Calculated properties

Ti3Mn2Pt (#123)
functional: r²SCAN
first-neighbor distance r(Ti–Mn): 2.52 Å
first-neighbor distance r(Ti–Pt): 2.73 Å

Pb2US4 (#55)
functional: r2SCAN+rVV10
first-neighbor distance r(U–S): 2.67 Å
first-neighbor distance r(Pb–S): 2.87 Å

Ca2Mg3Au9 (#21)
functional: r²SCAN
first-neighbor distance r(Mg–Au): 2.74 Å
Mg–Mg nearest-neighbor distance: 2.74 Å
Au–Au nearest-neighbor distance: 2.81 Å
first-neighbor distance r(Ca–Au): 2.99 Å

MnSbS2 (#13)
functional: r²SCAN
first-neighbor distance r(Mn–S): 2.35 Å
first-neighbor distance r(Sb–S): 2.74 Å

Zr2MnB2 (#127)
functional: r²SCAN
B–B nearest-neighbor distance: 1.82 Å
first-neighbor distance r(Mn–B): 2.52 Å
first-neighbor distance r(Zr–B): 2.54 Å

Cr5RuRh6 (#71)
functional: r²SCAN
first-neighbor distance r(Cr–Rh): 2.64 Å
first-neighbor distance r(Cr–Ru): 2.66 Å

K3Dy2ErO6 (C2/m)
functional: r²SCAN
first-neighbor distance r(Er–O): 2.28 Å
first-neighbor distance r(Dy–O): 2.30 Å
first-neighbor distance r(K–O): 2.77 Å

Cs2RbCdF6 (Fm-3m)
functional: r²SCAN
first-neighbor distance r(Cd–F): 2.13 Å
first-neighbor distance r(Rb–F): 2.61 Å
first-neighbor distance r(Cs–F): 3.36 Å

ordered Ag2Se0.5S0.5 (#74)
functional: r²SCAN
first-neighbor distance r(Ag–S): 2.67 Å
first-neighbor distance r(Ag–Se): 2.77 Å

BiSbAs2 (R3m)
functional: r2SCAN+rVV10
first-neighbor distance r(Sb–As): 2.72 Å
first-neighbor distance r(Bi–As): 2.78 Å

Fe3CrV2(PO4)6 (#1)
functional: r2SCAN+U
first-neighbor distance r(P–O): 1.50 Å
first-neighbor distance r(Fe–O): 1.90 Å
first-neighbor distance r(Cr–O): 1.92 Å
first-neighbor distance r(V–O): 2.03 Å

Ta2O3(SeO3)2 (#14)
functional: r²SCAN
first-neighbor distance r(Se–O): 1.69 Å
first-neighbor distance r(Ta–O): 1.89 Å